Computed values

* Ba4Ta3VO12 (Im-3m): r2SCAN+U convex hull distance ΔE_hull 29 meV/atom, density of states at the Fermi energy 0.14 per eV per atom, bare Sommerfeld coefficient 6.8 mJ/(mol K²), volumetric mass density 8.10 g/cm^3, formation energy E_f calculated with spin–orbit coupling (SOC) -3.261 eV atom⁻¹
* Ni5MnP (P4/mmm, No. 123): r2SCAN meta-GGA convex hull distance ΔE_hull 18 meV/atom, atomisation energy per atom 4.61 eV atom⁻¹, density of states at the Fermi energy 0.48 per eV per atom, bare Sommerfeld coefficient 7.84 mJ/(mol K²), volumetric mass density 7.93 g/cm^3
* RuTiTe (F-43m, No. 216): PET-OMAD-S (machine-learned potential) frequency of the lowest Γ-point optical mode (negative values denote imaginary frequencies) 198.5 cm⁻¹, directionally averaged linear coefficient of thermal expansion (CTE) at 300 K 8.920 10⁻⁶/K, mean Gruneisen parameter ⟨γ⟩ (300 K) 1.717, heat capacity Cp at 300 K 71.07 J/(mol K), S(298.15 K) 95.49 J/(mol K)
* WCu3Te4 (P-43m, No. 215): r2SCAN+rVV10 convex hull distance ΔE_hull 77 meV/atom, atomisation energy per atom 3.86 eV atom⁻¹, density of states at the Fermi energy 0.54 per eV per atom, bare Sommerfeld coefficient 10.24 mJ/(mol K²), volumetric mass density 7.43 g/cm^3, formation energy E_f calculated with spin–orbit coupling (SOC) -0.005 eV atom⁻¹
* Sn2Pt9Mg (P4/mmm, No. 123): r2SCAN meta-GGA convex hull distance ΔE_hull 0.0 meV/atom, atomisation energy per atom 5.42 eV atom⁻¹, density of states at the Fermi energy 0.59 per eV per atom, bare Sommerfeld coefficient 16.6 mJ/(mol K²), volumetric mass density 17.56 g/cm^3, formation energy E_f calculated with spin–orbit coupling (SOC) -0.442 eV atom⁻¹
* SnNi3 (P6_3/mmc, No. 194): r2SCAN meta-GGA CV at 50 K 22.4 J/(mol K), CV at 100 K 60.4 J/(mol K), CV at 200 K 86.8 J/(mol K), CV at 298 K 93.6 J/(mol K), CV at 600 K 98.0 J/(mol K), CV at 1000 K 99.2 J/(mol K); vs lab value: heat capacity = 23.821 cal/(mol K) (298 K)
* Sc2AsTe (P63/mmc): r2SCAN+rVV10, harmonic upper-to-lower edge frequency ratio of the lowest phonon band gap (r2SCAN, 1 if no gap) 1.08, zero-point energy (ZPE) calculated with r2SCAN 32.2 meV/atom, r2SCAN vibrational entropy at 298 K 128.4 J/(mol K)
* In2CoZr6 (P-62m, No. 189): r2SCAN meta-GGA convex hull distance ΔE_hull 23 meV/atom, atomisation energy per atom 5.15 eV atom⁻¹, density of states at the Fermi energy 0.84 per eV per atom, bare Sommerfeld coefficient 17.91 mJ/(mol K²), volumetric mass density 7.15 g/cm^3
* Mo6FeNi3N2 (P21): r2SCAN meta-GGA convex hull distance ΔE_hull 20 meV/atom, atomisation energy per atom 5.40 eV atom⁻¹, density of states at the Fermi energy 0.59 per eV per atom, bare Sommerfeld coefficient 16.7 mJ/(mol K²), volumetric mass density 9.49 g/cm^3
* MoZr2Ge2(100) slab (P4/mbm, No. 127), 10.2 Å thin film: PBEsol+DMFT coefficient of the T-linear term in the electronic heat capacity 12.875 mJ/(mol K²)
* IrRh2Cr (P4/mmm, No. 123): r2SCAN meta-GGA convex hull distance ΔE_hull 6 meV/atom, atomisation energy per atom 5.55 eV atom⁻¹, density of states at the Fermi energy 0.90 per eV per atom, bare Sommerfeld coefficient 8.48 mJ/(mol K²), volumetric mass density 13.7 g/cm^3, formation energy E_f calculated with spin–orbit coupling (SOC) -0.183 eV atom⁻¹
* Tb11CdAuGe11O42 (P-3m1), element: Ge: r2SCAN, harmonic, at constant volume lattice specific heat at 298 K in the harmonic approximation (r2SCAN) 1234 J/(mol K)
* Sr2BiI (R-3m): PET-OMAD-S (machine-learned potential) frequency of the lowest Γ-point optical mode (negative values denote imaginary frequencies) 48.07 cm⁻¹, directionally averaged linear coefficient of thermal expansion (CTE) at 300 K 25.70 10⁻⁶/K, in-plane (⊥ c) coefficient of linear thermal expansion at 300 K 23.77 10⁻⁶/K, αc at 300 K 29.55 10⁻⁶/K, mean Gruneisen parameter ⟨γ⟩ (300 K) 1.501, heat capacity Cp at 300 K 101.88 J/(mol K)
* Zn2Rh4Sr3 (C2/m, No. 12): r2SCAN meta-GGA convex hull distance ΔE_hull 4 meV/atom, atomisation energy per atom 3.72 eV atom⁻¹, density of states at the Fermi energy 0.62 per eV per atom, bare Sommerfeld coefficient 13.05 mJ/(mol K²), volumetric mass density 6.71 g/cm^3
* BiAsO3 (Pna2_1, No. 33): a learned potential, harmonic, at constant volume, on a structure that the potential relaxed and DFT didn't harmonic vibrational heat capacity at T = 298 K using a machine-learning force field (MLFF) 98.0 J/(mol K)
* Rh5Ta (Cmmm, No. 65): PBEsol+DMFT coefficient of the T-linear term in the electronic heat capacity 12.372 mJ/(mol K²)